## Ti₉ScN₉ (space group No. 2), Sn as a dilute alloying solute
r²SCAN results
solution enthalpy ΔH_sol of tin: 4.87 eV
Sn solution enthalpy at saturation: 4.87 eV
lattice volume change per dissolved tin atom: 5.5 Å^3